Simulation summary

We ran DFT (PBEsol) on Li3BiSe4 (I-42m) and found that its formation energy per atom is -0.6 eV/atom.
When MgYPt2Al2 (P-3m1) is calculated with r2SCAN+rVV10, the formation energy per atom is -1.0 eV/atom.
We ran vdW-DF2 on 1T-platinum(IV) sulfide and found that its formation energy per atom is -0.4 eV/atom. As measured, PtS2 (P-3m1) has a formation enthalpy of -0.3804 eV/atom (298 K).
When Al5NAs4 (Imm2) is calculated with HSE06 hybrid DFT, the formation energy per atom is -0.6 eV/atom.
We ran WC on Pd5Sn (Cmme) (remark: doubtful: it includes the strain energy of another functional's geometry) and found that its formation energy per atom is -0.3 eV/atom.
When Y2IrSn (P21/m) is calculated with r2SCAN meta-GGA, the formation energy per atom is -0.9 eV/atom.
We ran r2SCAN+rVV10 on C34H30N4S2 (P-1) and found that its formation energy per atom is 0.0 eV/atom.
When Sr2UCdO6 (Fm-3m) is calculated with DFT (PBEsol), the formation energy per atom is -2.6 eV/atom.
When ThCr2Si2-type LaPd2As2 is calculated with r2SCANh, the formation energy per atom is -1.1 eV/atom.
We ran r2SCAN+rVV10 on Tl2InBr5 (I4mm) and found that its formation energy per atom is -0.9 eV/atom.
We ran r2SCAN meta-GGA on MgRu6P4 (P-6m2) and found that its formation energy per atom is -0.6 eV/atom.
When ordered Sr0.5Ca0.5S (I4_1/amd) is calculated with r2SCAN meta-GGA, the formation energy per atom is -2.4 eV/atom.